Task: estimate the r2SCAN+rVV10 shifted to the HSE06 gap result for C5H11CuN3O3 [P-1].
Answer: real part of the refractive index at 589 nm with the electric field 30° off the a axis 1.50, refractive index at 589 nm in a direction 34° from the b axis 1.71 and refractive index (589 nm, 36° from c) 1.80